According to DFT-r2SCAN, trigonal In2Ge3Te3O18 in #150 has a calculated energy gap of 0.80 eV.
At the DFT-PBE level, ZrNbBC in Cmcm shows a mass per unit volume of 6.92 g/cm^3, a formation energy ΔEcp relative to the most competing phases of 45 meV per atom, an atomization energy per atom of 7.61 eV per atom and a density of states at the Fermi level of 0.33 per eV per atom.
According to DFT-r2SCAN, hexagonal CaIn3 in #194 (non-spin-polarized) has a formation energy of -0.40 eV per atom.
At the DFT-HSE06 level, monoclinic Ba2FeO3 in #14 shows a magnetization M of 0.00 μB/atom.
At the DFT (LDA) level, trigonal HfNbCN in #156 shows a volume of 11.0 Å³ per atom.
At the DFT-r2SCAN level, YNiAs in P63/mmc shows a magnetization M of 0.00 μB/atom.
At the DFT-r2SCAN level, tetragonal NaInSn2Sb4 in #82 shows a formation energy of -0.09 eV per atom.
According to PBEsol on HSE06 bands + spin-orbit coupling, rock-salt calcium sulfide in #225 has a directionally averaged electron mobility at room temperature of 79.59 cm²/Vs.